First-principles data

MACE-MPA-0 (machine-learned potential) predicts that Ge3Si in R3m has a unit-cell volume (hexagonal axes) of 269.8 Å³ and a number of formula units Z of 3.
r²SCAN+rVV10 predicts that KTe$_3$ in Cmcm has a unit-cell volume of 578.7 Å³, a number of formula units Z of 4 and a volume per atom of 36.17 Å³.